VRh₇ (space group Fm3̄m)
functional: PBEsol
Hill-averaged Poisson ratio: 0.246
speed of sound (longitudinal, polycrystalline): 6.646 km s⁻¹
transverse wave speed cT in a polycrystalline solid: 3.855 km s⁻¹
Debye temperature from elastic wave velocities: 536.6 K

ZnFe3S4 (space group P-43m)
functional: WC
remark: not the ground state; doubtful
Hill-averaged Poisson ratio: 0.373
speed of sound (longitudinal, polycrystalline): 4.826 km s⁻¹
transverse wave speed cT in a polycrystalline solid: 2.170 km s⁻¹
Debye temperature from elastic wave velocities: 295.7 K

CoPt (space group P4/nmm)
functional: LDA
Hill-averaged Poisson ratio: 0.311
speed of sound (longitudinal, polycrystalline): 5.097 km s⁻¹
transverse wave speed cT in a polycrystalline solid: 2.668 km s⁻¹
Debye temperature from elastic wave velocities: 382.2 K